DFT results

Compound, Symmetry, Method, Mass per unit volume [g cm⁻³], Energy relative to competing phases [meV/atom], E_coh [eV per atom], Total density of states (TDOS) at EF [per eV per atom]
Li₂AuIn, F4̄3m, r2SCAN, 7.96, -38, 2.77, 0.29